Computed values

UPdCu4 (F-43m); r2SCAN; density of electronic states at ε$_{F}$ 0.58 per eV per atom
SnMnAgSe$_{4}$ (Imma); r2SCAN; density of electronic states at ε$_{F}$ 0.32 per eV per atom
HfCrN (P4/nmm); r2SCAN; density of electronic states at ε$_{F}$ 0.45 per eV per atom
Al$_{5}$GaZn$_{4}$ (C2/m); r2SCAN; density of electronic states at ε$_{F}$ 0.37 per eV per atom
Al$_{6}$Y$_{2}$La (P6/mmm); r2SCAN; density of electronic states at ε$_{F}$ 0.45 per eV per atom
Co2 Cu1 Ir1 Zr8 (No. 21); r2SCAN; density of electronic states at ε$_{F}$ 1.01 per eV per atom
Rh3Zn (C2/m); r2SCAN; density of electronic states at ε$_{F}$ 1.01 per eV per atom
Ga$_{4}$Rh$_{4}$Ca$_{3}$ (I$\bar{4}$3m); r2SCAN; density of electronic states at ε$_{F}$ 0.30 per eV per atom